DFT results

We ran r2SCAN on ScZr<sub>2</sub>Sb (Cmcm) and found that its conventional cell volume is 375.7 Å³ and its number of atoms in the cell is 16.

We ran MACE-MPA-0+D3(BJ) (machine-learned potential) on In<sub>4</sub>Al<sub>3</sub>GaS<sub>4</sub>Se<sub>4</sub> (Pm) and found that its conventional cell volume is 411.5 Å³, its number of formula units Z is 1 and its volume per atom is 25.72 Å³.

We ran r2SCAN on Cs<sub>2</sub>CdSnO<sub>4</sub> (I-4) and found that its conventional cell volume (Z = 2) is 338.9 Å³.

When ScIn<sub>3</sub>Zn<sub>2</sub>N<sub>2</sub> (Amm2) is calculated with r2SCAN, the conventional cell volume is 270.4 Å³, the number of formula units Z is 2 and the volume per atom is 16.90 Å³.

We ran HSEsol on ZrV2C2 (R-3m) and found that its conventional cell volume (hexagonal axes, 15 atoms) is 170.1 Å³.

When C15 ZrCr2 (Fd-3m) is calculated with r2SCAN+D4, the conventional cell volume (24 atoms) is 393.1 Å³.

We ran r2SCAN on potassium dysprosium erbium oxide (K3Dy2ErO6) (#12) and found that its conventional cell volume is 380.2 Å³, its number of atoms in the cell is 24 and its volume per atom is 15.84 Å³.

When Th2S3-type Ti<sub>2</sub>O<sub>3</sub> (Pnma) is calculated with GFN1-xTB (tight binding), the conventional cell volume (Z = 4) is 176.5 Å³.

When W<sub>5</sub>Ru (Cmmm) is calculated with PBEsol, the conventional cell volume (12 atoms) is 184.7 Å³.

We ran HSE06 on LaZn<sub>4</sub>Pd (F-43m) and found that its conventional cell volume is 434.3 Å³ and its number of atoms in the cell is 24.

When Sc2Rh3Ge5 (Cmc21) is calculated with r2SCAN, the conventional cell volume is 657.6 Å³ and the number of formula units Z is 4.

We ran r2SCAN on Nb<sub>4</sub>GaSi (P4/mcc) and found that its conventional cell volume is 199.9 Å³ and its number of formula units Z is 2.

We ran PBEsol on CrGeSeTe (R3m) and found that its conventional cell volume (hexagonal axes) is 259.5 Å³ and its number of formula units Z is 3.

When SnPtS<sub>3</sub>Se (Cm) is calculated with r2SCAN+D3(BJ), the conventional cell volume is 525.8 Å³ and the number of atoms in the cell is 24.

We ran r2SCAN on LiHg<sub>3</sub> (P6<sub>3</sub>/mmc) and found that its conventional cell volume is 171.9 Å³ and its number of atoms in the cell is 8.

We ran PBEsol on TiSi<sub>3</sub>C<sub>4</sub> (P3m1) and found that its conventional cell volume is 88.03 Å³ and its number of formula units Z is 1.